amorphous Sn60Zn40 oxide / r2SCAN+rVV10 (remark: a learned potential made the glass; this method failed its lab check; its conductivities tend to be low) / Allen-Feldman thermal conductivity (600 K): 0.954 W/(m K)